| compound | symmetry | functional | result |
|---|---|---|---|
| RbMn2AuAs2 | I4/mmm | r²SCAN+rVV10 | total magnetic moment per formula unit 0.00 μB |
| Ag2FeSnS4 | Fmm2 | DFT (r2SCAN) | magnetic moment 0.00 μB/formula unit |